First-principles data

Q: What does r²SCAN+rVV10 give for orthorhombic Cs<sub>2</sub>Cu<sub>5</sub>Se<sub>4</sub> (space group Cmcm, No. 63)?
A: The cell volume is 998.8 Å³ and the number of formula units Z is 4.

Task: estimate the r²SCAN result for monoclinic ZrO<sub>2</sub> (space group P2<sub>1</sub>/m, No. 11).
Answer: unit cell volume 929.0 Å³ and number of atoms in the cell 78

Task: estimate the SevenNet-l3i5 (machine-learned potential) result for trigonal RbAgSiCl<sub>6</sub> (space group P312, No. 149).
Answer: unit-cell volume 273.1 Å³ and number of atoms in the cell 9

Task: estimate the PBE+D3 result for InBi (space group P4/nmm).
Answer: conventional cell volume 122.2 Å³, number of atoms in the cell 4 and volume per atom 30.55 Å³

Q: What does r²SCAN give for HfNbO4 (space group Pc) (remark: doubtful: differences from other cells or methods may come from unequal k-meshes, smearings or other settings)?
A: The volume of the unit cell is 130.7 Å³ and the number of atoms in the cell is 12.

Q: What does revTPSS give for CdSnZnO3 (space group Pmm2)?
A: The volume of the conventional unit cell is 207.0 Å³ and the number of formula units Z is 2.

Task: estimate the r²SCAN result for orthorhombic In<sub>5</sub>AlAs<sub>5</sub>P (space group Pmm2, No. 25).
Answer: cell volume (Z = 1) 323.5 Å³

Q: What does GGA-PBEsol give for orthorhombic YZrNO<sub>2</sub> (space group Pmma, No. 51)?
A: The unit cell volume (Z = 2) is 137.3 Å³.

Q: What does GGA-PBEsol give for trigonal Ca<sub>2</sub>CoZnO<sub>2</sub>S<sub>2</sub> (space group P3m1, No. 156)?
A: The cell volume V (Z = 1) is 130.9 Å³.

Task: estimate the rev-vdW-DF2 result for hexagonal WMo<sub>3</sub>S<sub>8</sub> (space group P-6m2, No. 187).
Answer: cell volume V 217.4 Å³ and number of formula units Z 1

Task: estimate the r²SCAN+rVV10 result for monoclinic Zn<sub>2</sub>MoO<sub>4</sub>F<sub>2</sub> (space group C2, No. 5).
Answer: cell volume V 193.7 Å³, number of formula units Z 2 and volume per atom 10.76 Å³

Q: What does LDA give for AuIn (space group I41/amd)?
A: The unit cell volume (8 atoms) is 153.1 Å³ and the volume per atom is 19.14 Å³.

Task: estimate the MACE-MPA-0 (machine-learned potential) result for triclinic Zn<sub>4</sub>Al<sub>3</sub>GaP<sub>4</sub>O<sub>4</sub> (space group P1, No. 1).
Answer: volume of the conventional unit cell 252.5 Å³ and number of formula units Z 1

Q: What does r²SCAN give for CoNiSi4 (space group C2/m)?
A: The cell volume is 303.4 Å³ and the number of atoms in the cell is 24.

Task: estimate the GGA-PBE result for Ge7S2Se5 (space group Immm).
Answer: cell volume 614.7 Å³, number of atoms in the cell 28 and volume per atom 21.95 Å³

Task: estimate the r²SCAN result for tetragonal Li<sub>2</sub>MgGeSe<sub>4</sub> (space group I-4, No. 82).
Answer: cell volume V (16 atoms) 390.7 Å³

Task: estimate the GGA-PBE result for trigonal WSiC<sub>2</sub> (space group P3m1, No. 156).
Answer: cell volume V 47.15 Å³ and number of atoms in the cell 4

Task: estimate the PBE+U result for hexagonal Zn<sub>2</sub>FeGaO<sub>5</sub> (space group P6<sub>3</sub>/mmc, No. 194).
Answer: unit cell volume (Z = 2) 209.5 Å³ and volume per atom 11.64 Å³

Task: estimate the r²SCAN result for tetragonal Mo<sub>3</sub>Sb (space group P4/nmm, No. 129).
Answer: cell volume 148.1 Å³ and number of atoms in the cell 8

Q: What does r²SCAN give for trigonal BaLuHO<sub>2</sub> (space group P3<sub>2</sub>21, No. 154)?
A: The volume of the conventional unit cell is 236.5 Å³ and the number of formula units Z is 3.

Task: estimate the LDA result for orthorhombic V<sub>3</sub>B<sub>4</sub> (space group Immm, No. 71).
Answer: cell volume V 113.9 Å³ and number of atoms in the cell 14

Q: What does r²SCAN+D3(BJ) give for monoclinic SeO<sub>2</sub> (space group P2<sub>1</sub>, No. 4)?
A: The cell volume V is 91.80 Å³ and the number of atoms in the cell is 6.

Q: What does r²SCAN give for trigonal Mg<sub>2</sub>GaB<sub>3</sub> (space group P-3m1, No. 164)?
A: The cell volume V (12 atoms) is 139.9 Å³.

Q: What does r²SCAN+rVV10 give for Cs2TaO3F (space group Cmmm)?
A: The volume of the conventional unit cell is 503.7 Å³, the number of formula units Z is 4 and the volume per atom is 17.99 Å³.